First-principles data

formula & space group & case & functional & result \\
\hline
AgAlS1.25Se0.75 & I-42d & random alloy & hybrid DFT (HSE06) & theoretical band gap including spin-orbit coupling 2.70 eV; theoretical bandgap bowing coefficient b 0.52 eV \\
ordered CaAuAs0.5P0.5 & P-6m2 & - & DFT (r2SCAN) & theoretical band gap including spin-orbit coupling 0.00 eV \\